Computed values

When C6H18B3Cl6N3Si3 (space group R3c) is calculated with r²SCAN+rVV10, the principal component of the electric field gradient at the nitrogen site is 3.53 ×10²¹ V/m², the asymmetry parameter η of the N EFG tensor is 0.48, the absolute value of the nuclear quadrupole coupling constant of nitrogen is 1.74 MHz, the max. NQR freq. (N) is 1.52 MHz, the principal component of the electric field gradient at the silicon site is -8.41 ×10²¹ V/m² and the asymmetry parameter η of the Si EFG tensor is 0.61.

We ran r²SCAN+rVV10 on Pb2TlKCl6 (space group R3) and found that its principal component of the electric field gradient at the potassium site is 1.07 ×10²¹ V/m², its asymmetry parameter η of the K EFG tensor is 0.00, its absolute value of the nuclear quadrupole coupling constant of potassium is 1.56 MHz, its max. NQR freq. (K) is 0.779 MHz, its principal component of the electric field gradient at the thallium site is 4.10 ×10²¹ V/m² and its asymmetry parameter η of the Tl EFG tensor is 0.00.

We ran r²SCAN+U on UCrF6 (space group C2/m) and found that its principal component of the electric field gradient at the chromium site is -6.48 ×10²¹ V/m², its asymmetry parameter η of the Cr EFG tensor is 0.01, its absolute value of the nuclear quadrupole coupling constant of chromium is 23.5 MHz and its max. NQR freq. (Cr) is 11.7 MHz.

When MnEr2C4 (space group P-1) is calculated with r²SCAN, the principal component of the electric field gradient at the manganese site is 8.43 ×10²¹ V/m², the asymmetry parameter η of the Mn EFG tensor is 0.34, the absolute value of the nuclear quadrupole coupling constant of manganese is 67.3 MHz and the max. NQR freq. (Mn) is 19.7 MHz.

We ran r²SCAN on GaZnScGe (space group Pmmm) and found that its principal component of the electric field gradient at the scandium site is 0.50 ×10²¹ V/m², its asymmetry parameter η of the Sc EFG tensor is 0.15, its absolute value of the nuclear quadrupole coupling constant of scandium is 2.66 MHz, its max. NQR freq. (Sc) is 0.568 MHz, its principal component of the electric field gradient at the zinc site is 2.17 ×10²¹ V/m² and its asymmetry parameter η of the Zn EFG tensor is 0.94.

We ran r²SCAN on Sc4CuC2Bi (space group P-6m2) and found that its principal component of the electric field gradient at the copper site is 1.79 ×10²¹ V/m², its asymmetry parameter η of the Cu EFG tensor is 0.00, its absolute value of the nuclear quadrupole coupling constant of copper is 9.50 MHz, its max. NQR freq. (Cu) is 4.75 MHz, its principal component of the electric field gradient at the carbon site is 0.66 ×10²¹ V/m² and its asymmetry parameter η of the C EFG tensor is 0.00.

We ran r²SCAN+rVV10 on LiK2SbBr6 (space group R-3) and found that its principal component of the electric field gradient at the potassium site is 1.10 ×10²¹ V/m², its asymmetry parameter η of the K EFG tensor is 0.00, its absolute value of the nuclear quadrupole coupling constant of potassium is 1.61 MHz, its max. NQR freq. (K) is 0.804 MHz, its principal component of the electric field gradient at the lithium site is 0.013 ×10²¹ V/m² and its asymmetry parameter η of the Li EFG tensor is 0.00.

We ran r²SCAN on SnAg4La (space group F-43m) and found that its principal component of the electric field gradient at the lanthanum site is 0.00 ×10²¹ V/m², its principal component of the electric field gradient at the silver site is -9.63 ×10²¹ V/m², its asymmetry parameter η of the Ag EFG tensor is 0.00 and its principal component of the electric field gradient at the tin site is 0.00 ×10²¹ V/m².

When InMnF5 (space group C2/c) is calculated with r²SCAN+U, the principal component of the electric field gradient at the manganese site is -5.66 ×10²¹ V/m², the asymmetry parameter η of the Mn EFG tensor is 0.29, the absolute value of the nuclear quadrupole coupling constant of manganese is 45.2 MHz, the max. NQR freq. (Mn) is 13.3 MHz, the principal component of the electric field gradient at the indium site is 9.55 ×10²¹ V/m² and the asymmetry parameter η of the In EFG tensor is 0.34.

We ran r²SCAN+rVV10 on N2H8NbCl6 (space group Fm-3m) and found that its principal component of the electric field gradient at the chlorine site is 6.57 ×10²¹ V/m², its asymmetry parameter η of the Cl EFG tensor is 0.42, its absolute value of the nuclear quadrupole coupling constant of chlorine is 13.0 MHz and its max. NQR freq. (Cl) is 6.68 MHz.

We ran r²SCAN on CuSr2O2I (space group R-3m) and found that its principal component of the electric field gradient at the strontium site is 9.97 ×10²¹ V/m², its asymmetry parameter η of the Sr EFG tensor is 0.00, its absolute value of the nuclear quadrupole coupling constant of strontium is 73.5 MHz, its max. NQR freq. (Sr) is 12.3 MHz, its principal component of the electric field gradient at the copper site is -10.2 ×10²¹ V/m² and its asymmetry parameter η of the Cu EFG tensor is 0.00.

We ran r²SCAN on Zn3Y (space group Cmcm) and found that its principal component of the electric field gradient at the yttrium site is -2.45 ×10²¹ V/m² and its asymmetry parameter η of the Y EFG tensor is 0.32.

We ran r²SCAN on Al3Au4Zr2 (space group Cmce) and found that its principal component of the electric field gradient at the zirconium site is 5.84 ×10²¹ V/m², its asymmetry parameter η of the Zr EFG tensor is 0.37, its absolute value of the nuclear quadrupole coupling constant of zirconium is 24.9 MHz and its max. NQR freq. (Zr) is 7.27 MHz.

When PbTlRbF6 (space group P312) is calculated with r²SCAN, the principal component of the electric field gradient at the lead site is 14.6 ×10²¹ V/m², the asymmetry parameter η of the Pb EFG tensor is 0.00, the principal component of the electric field gradient at the fluorine site is 9.05 ×10²¹ V/m² and the asymmetry parameter η of the F EFG tensor is 0.35.

We ran r²SCAN on TlAgMgF6 (space group P42nm) and found that its principal component of the electric field gradient at the thallium site is 6.46 ×10²¹ V/m², its asymmetry parameter η of the Tl EFG tensor is 0.39, its principal component of the electric field gradient at the silver site is -3.09 ×10²¹ V/m², its asymmetry parameter η of the Ag EFG tensor is 0.70, its principal component of the electric field gradient at the magnesium site is 0.37 ×10²¹ V/m² and its asymmetry parameter η of the Mg EFG tensor is 0.34.

We ran r²SCAN on SnRh5B2 (space group Immm) and found that its principal component of the electric field gradient at the tin site is 12.4 ×10²¹ V/m², its asymmetry parameter η of the Sn EFG tensor is 0.10, its principal component of the electric field gradient at the boron site is 0.24 ×10²¹ V/m², its asymmetry parameter η of the B EFG tensor is 0.58, its absolute value of the nuclear quadrupole coupling constant of boron is 0.232 MHz and its max. NQR freq. (B) is 0.123 MHz.

We ran r²SCAN on Cu2YBaO5 (space group P4/mmm) and found that its principal component of the electric field gradient at the barium site is 10.9 ×10²¹ V/m², its asymmetry parameter η of the Ba EFG tensor is 0.00, its absolute value of the nuclear quadrupole coupling constant of barium is 62.0 MHz, its max. NQR freq. (Ba) is 31.0 MHz, its principal component of the electric field gradient at the yttrium site is -1.73 ×10²¹ V/m² and its asymmetry parameter η of the Y EFG tensor is 0.00.

We ran r²SCAN on Ho2O2Se (space group P-3m1) and found that its principal component of the electric field gradient at the oxygen site is -1.92 ×10²¹ V/m², its asymmetry parameter η of the O EFG tensor is 0.00, its absolute value of the nuclear quadrupole coupling constant of oxygen is 1.19 MHz, its max. NQR freq. (O) is 0.357 MHz, its principal component of the electric field gradient at the selenium site is 6.57 ×10²¹ V/m² and its asymmetry parameter η of the Se EFG tensor is 0.00.

We ran r²SCAN on Ga6InSc5 (space group Immm) and found that its principal component of the electric field gradient at the indium site is -13.7 ×10²¹ V/m², its asymmetry parameter η of the In EFG tensor is 0.58, its absolute value of the nuclear quadrupole coupling constant of indium is 256 MHz and its max. NQR freq. (In) is 41.4 MHz.

We ran r²SCAN+rVV10 on PaSr2Tl3S6 (space group C2/m) and found that its principal component of the electric field gradient at the strontium site is 2.89 ×10²¹ V/m², its asymmetry parameter η of the Sr EFG tensor is 0.39, its absolute value of the nuclear quadrupole coupling constant of strontium is 21.3 MHz, its max. NQR freq. (Sr) is 3.51 MHz, its principal component of the electric field gradient at the protactinium site is 5.39 ×10²¹ V/m² and its asymmetry parameter η of the Pa EFG tensor is 0.35.

We ran r²SCAN+U on Mn2HgCuO6 (space group C2/m) and found that its principal component of the electric field gradient at the copper site is -8.21 ×10²¹ V/m², its asymmetry parameter η of the Cu EFG tensor is 0.22, its absolute value of the nuclear quadrupole coupling constant of copper is 43.7 MHz, its max. NQR freq. (Cu) is 22.0 MHz and its principal component of the electric field gradient at the manganese site is -3.14 ×10²¹ V/m².

When BiSr8Sb3I4 (space group R-3m) is calculated with r²SCAN+rVV10, the principal component of the electric field gradient at the bismuth site is 13.6 ×10²¹ V/m², the asymmetry parameter η of the Bi EFG tensor is 0.00, the absolute value of the nuclear quadrupole coupling constant of bismuth is 138 MHz, the max. NQR freq. (Bi) is 23.1 MHz, the principal component of the electric field gradient at the antimony site is 6.07 ×10²¹ V/m² and the asymmetry parameter η of the Sb EFG tensor is 0.10.

We ran r²SCAN on NbWMn4 (space group P-3m1) and found that its principal component of the electric field gradient at the niobium site is 4.27 ×10²¹ V/m², its asymmetry parameter η of the Nb EFG tensor is 0.94, its absolute value of the nuclear quadrupole coupling constant of niobium is 33.0 MHz, its max. NQR freq. (Nb) is 5.09 MHz, its principal component of the electric field gradient at the tungsten site is 10.1 ×10²¹ V/m² and its asymmetry parameter η of the W EFG tensor is 0.59.

We ran r²SCAN on Ru2P (space group Pnma) and found that its principal component of the electric field gradient at the phosphorus site is 2.99 ×10²¹ V/m² and its asymmetry parameter η of the P EFG tensor is 0.41.

We ran r²SCAN on Sc8FeSn2 (space group Immm) and found that its principal component of the electric field gradient at the iron site is 3.66 ×10²¹ V/m², its asymmetry parameter η of the Fe EFG tensor is 0.66, its principal component of the electric field gradient at the tin site is -3.75 ×10²¹ V/m² and its asymmetry parameter η of the Sn EFG tensor is 0.31.

When InAu4Sc5 (space group P4/mmm) is calculated with r²SCAN, the principal component of the electric field gradient at the indium site is -6.21 ×10²¹ V/m², the asymmetry parameter η of the In EFG tensor is 0.00, the absolute value of the nuclear quadrupole coupling constant of indium is 116 MHz and the max. NQR freq. (In) is 19.3 MHz.

When Ni2IrZn (space group Pmm2) is calculated with r²SCAN, the principal component of the electric field gradient at the zinc site is 3.33 ×10²¹ V/m², the asymmetry parameter η of the Zn EFG tensor is 0.46, the absolute value of the nuclear quadrupole coupling constant of zinc is 9.81 MHz and the max. NQR freq. (Zn) is 2.83 MHz.

When CaPd2Al3 (space group P6/mmm) is calculated with r²SCAN, the principal component of the electric field gradient at the calcium site is 2.56 ×10²¹ V/m², the asymmetry parameter η of the Ca EFG tensor is 0.00, the absolute value of the nuclear quadrupole coupling constant of calcium is 2.52 MHz, the max. NQR freq. (Ca) is 0.540 MHz, the principal component of the electric field gradient at the aluminum site is -2.27 ×10²¹ V/m² and the asymmetry parameter η of the Al EFG tensor is 0.98.

When AlCu11Y (space group C2/m) is calculated with r²SCAN, the principal component of the electric field gradient at the yttrium site is -1.73 ×10²¹ V/m², the asymmetry parameter η of the Y EFG tensor is 0.53, the principal component of the electric field gradient at the aluminum site is -1.72 ×10²¹ V/m², the asymmetry parameter η of the Al EFG tensor is 0.55, the absolute value of the nuclear quadrupole coupling constant of aluminum is 6.09 MHz and the max. NQR freq. (Al) is 1.73 MHz.

When BaNiIn (space group P21/m) is calculated with r²SCAN+rVV10, the principal component of the electric field gradient at the barium site is -2.80 ×10²¹ V/m², the asymmetry parameter η of the Ba EFG tensor is 0.61, the absolute value of the nuclear quadrupole coupling constant of barium is 16.0 MHz, the max. NQR freq. (Ba) is 8.48 MHz, the principal component of the electric field gradient at the nickel site is 4.19 ×10²¹ V/m² and the asymmetry parameter η of the Ni EFG tensor is 0.34.

When Cu2NiMn3(PO4)6 (space group P1) is calculated with r²SCAN+U, the principal component of the electric field gradient at the nickel site is -1.47 ×10²¹ V/m², the asymmetry parameter η of the Ni EFG tensor is 0.86, the absolute value of the nuclear quadrupole coupling constant of nickel is 5.77 MHz and the max. NQR freq. (Ni) is 3.22 MHz.

When Fe2Ba2O5 (space group Imma) is calculated with r²SCAN+U, the principal component of the electric field gradient at the barium site is 10.1 ×10²¹ V/m², the asymmetry parameter η of the Ba EFG tensor is 0.37, the absolute value of the nuclear quadrupole coupling constant of barium is 57.6 MHz and the max. NQR freq. (Ba) is 29.5 MHz.